orthorhombic CdZnSe2 in #62 | r2SCAN and r2SCAN+rVV10 (remark: has imaginary modes) | electronic contribution to the dielectric constant 7.12 | optical index n 2.67 | birefringence 0.121 | R (below Eg) 0.207 | αe 15.6 Å³ per formula unit | highest polar LO phonon frequency 243 cm-1
monoclinic Sr2LaTaO6 in #14 | HSE06 | electronic contribution to the dielectric constant 3.88 | optical index n 1.97 | birefringence 0.018 | R (below Eg) 0.107 | αe 17.6 Å³ per formula unit
monoclinic Sr4LaMn5O13 in #6 | HSE06 | electronic contribution to the dielectric constant 4.97 | optical index n 2.23 | birefringence 0.021 | R (below Eg) 0.145 | αe 39.2 Å³ per formula unit
monoclinic Ca2LaAgS4 in #10 | HSE06 | electronic contribution to the dielectric constant 5.29 | optical index n 2.30 | birefringence 0.048 | R (below Eg) 0.155 | αe 26.5 Å³ per formula unit
FeIn2O4 in I41/amd | r2SCAN+U and PBEsol+U | electronic contribution to the dielectric constant 4.83 | ε_ion 10.1 | optical index n 2.20 | birefringence 0.055 | R (below Eg) 0.140 | αe 12.2 Å³ per formula unit
orthorhombic NaTa3O8 in #72 | HSE06 | electronic contribution to the dielectric constant 4.80 | optical index n 2.19 | birefringence 0.079 | R (below Eg) 0.139 | αe 17.7 Å³ per formula unit
defect chalcopyrite HgGa2Te4 | r2SCAN and r2SCAN+rVV10 | electronic contribution to the dielectric constant 10.0 | ε_ion 3.81 | optical index n 3.16 | birefringence 0.034 | R (below Eg) 0.270 | αe 39.9 Å³ per formula unit
β-CuGaO2 | r²SCAN | electronic contribution to the dielectric constant 5.69 | ε_ion 6.37 | optical index n 2.38 | birefringence 0.089 | R (below Eg) 0.167 | αe 6.94 Å³ per formula unit
Lu3TaO7 in P-1 | r²SCAN | electronic contribution to the dielectric constant 4.32 | ε_ion 25.0 | optical index n 2.08 | birefringence 0.067 | R (below Eg) 0.123 | αe 17.5 Å³ per formula unit
orthorhombic AgTaP2O6(P2O7) in #19 | r²SCAN | electronic contribution to the dielectric constant 3.02 | ε_ion 5.37 | optical index n 1.74 | birefringence 0.018 | R (below Eg) 0.073 | αe 24.7 Å³ per formula unit
tetragonal AgIn4AlSe8 in #111 | HSE06 | electronic contribution to the dielectric constant 6.54 | optical index n 2.56 | birefringence 0.020 | R (below Eg) 0.192 | αe 60.0 Å³ per formula unit
monoclinic Zn2FeTa2O8 in #15 | r2SCAN+U and HSE06 | electronic contribution to the dielectric constant 4.24 | ε_ion 13.2 | optical index n 2.06 | birefringence 0.074 | R (below Eg) 0.120 | αe 18.3 Å³ per formula unit
Ba3Te4O11 in P-1 | HSE06 | electronic contribution to the dielectric constant 3.50 | optical index n 1.87 | birefringence 0.151 | R (below Eg) 0.092 | αe 36.5 Å³ per formula unit
trigonal YGaTeO6 in #163 | HSE06 | electronic contribution to the dielectric constant 3.49 | optical index n 1.87 | birefringence 0.078 | R (below Eg) 0.092 | αe 11.9 Å³ per formula unit
c-Si | r²SCAN | electronic contribution to the dielectric constant 11.7 | ε_ion 0.00 | optical index n 3.42 | birefringence 0.000 | R (below Eg) 0.300 | αe 3.76 Å³ per formula unit [experimental value: electronic permittivity 11.7 (diamond, 300 K), refractive index 3.4 (rounded)]
W11MoO36 in Pmmm | HSE06 | electronic contribution to the dielectric constant 6.09 | optical index n 2.47 | birefringence 0.135 | R (below Eg) 0.179 | αe 108 Å³ per formula unit